Calculated properties

| Formula | Theory | Hole barrier from ZnSnP₂ into ScPtSb [eV] | Electron barrier from ScPtSb into ZnSnP₂ [eV] |
|---|---|---|---|
| ZnSnP₂(110)/ScPtSb(110) junction | r2SCAN+rVV10 with HSE06 band edges | -0.72 | 0.21 |